DFT results

formula  space group  method  total magnetic moment [μB per formula unit]
gallium monotelluride (GaTe)  P3̄m1, no. 164  r2SCAN  0.00